First-principles data

Sc4GaAlO [Cmcm, No. 63] / r²SCAN / Bader volume averaged over Sc sites 12.6 Å³ / Bader volume averaged over Ga sites 34.7 Å³ / Bader volume averaged over Al sites 35.7 Å³ / Bader volume averaged over O sites 11.8 Å³
RbSnCl2F [P21/m, No. 11] / r²SCAN+rVV10 / Bader volume averaged over Rb sites 26.0 Å³ / Bader volume averaged over Sn sites 21.6 Å³ / Bader volume averaged over Cl sites 31.6 Å³ / Bader volume averaged over F sites 16.1 Å³
VNi6Sn [P4/mmm, No. 123] / r²SCAN / Bader volume averaged over V sites 9.1 Å³ / Bader volume averaged over Ni sites 11.6 Å³ / Bader volume averaged over Sn sites 14.9 Å³
AlHTe [P1, No. 1] / r²SCAN+rVV10 / Bader volume averaged over Al sites 11.6 Å³ / Bader volume averaged over H sites 10.1 Å³ / Bader volume averaged over Te sites 49.4 Å³
MnFe4B2P [I4/mcm, No. 140] / r²SCAN / Bader volume averaged over Mn sites 8.7 Å³ / Bader volume averaged over Fe sites 9.8 Å³ / Bader volume averaged over B sites 8.2 Å³ / Bader volume averaged over P sites 13.9 Å³
RbTlCdBr4 [P21/m] / r²SCAN+rVV10 / Bader volume averaged over Rb sites 29.2 Å³ / Bader volume averaged over Tl sites 32.2 Å³ / Bader volume averaged over Cd sites 20.1 Å³ / Bader volume averaged over Br sites 41.0 Å³
Rh2PtSb [P4/mmm] / r²SCAN / Bader volume averaged over Rh sites 14.9 Å³ / Bader volume averaged over Pt sites 17.2 Å³ / Bader volume averaged over Sb sites 15.1 Å³
Re3N [P-6m2, No. 187] / r²SCAN / Bader volume averaged over Re sites 13.5 Å³ / Bader volume averaged over N sites 8.2 Å³
Ba3Ag4Ge4 [Immm, No. 71] / r²SCAN / Bader volume averaged over Ba sites 27.6 Å³ / Bader volume averaged over Ag sites 24.6 Å³ / Bader volume averaged over Ge sites 26.4 Å³
LiCaVF6 [P312] / r²SCAN+U / Bader volume averaged over Li sites 2.9 Å³ / Bader volume averaged over Ca sites 12.0 Å³ / Bader volume averaged over V sites 7.6 Å³ / Bader volume averaged over F sites 14.8 Å³
YMg3Cu2 [P63/mmc] / r²SCAN / Bader volume averaged over Y sites 17.9 Å³ / Bader volume averaged over Mg sites 8.4 Å³ / Bader volume averaged over Cu sites 36.7 Å³
LiAgRhF6 [P-31c, No. 163] / r²SCAN / Bader volume averaged over Li sites 2.9 Å³ / Bader volume averaged over Ag sites 17.0 Å³ / Bader volume averaged over Rh sites 11.1 Å³ / Bader volume averaged over F sites 13.7 Å³
PtGeS4 [C2/m, No. 12] / r²SCAN+rVV10 / Bader volume averaged over Pt sites 15.3 Å³ / Bader volume averaged over Ge sites 10.8 Å³ / Bader volume averaged over S sites 22.8 Å³
Rb2Sr2IrO6 [C2/m] / r²SCAN / Bader volume averaged over Rb sites 26.0 Å³ / Bader volume averaged over Sr sites 17.3 Å³ / Bader volume averaged over Ir sites 11.0 Å³ / Bader volume averaged over O sites 16.3 Å³
CsScP2Se4S3 [C2, No. 5] / r²SCAN+rVV10 / Bader volume averaged over Cs sites 38.2 Å³ / Bader volume averaged over Sc sites 10.7 Å³ / Bader volume averaged over P sites 12.7 Å³ / Bader volume averaged over Se sites 34.5 Å³ / Bader volume averaged over S sites 30.1 Å³
Sc2CuN [Cmcm, No. 63] / r²SCAN / Bader volume averaged over Sc sites 10.7 Å³ / Bader volume averaged over Cu sites 21.5 Å³ / Bader volume averaged over N sites 14.6 Å³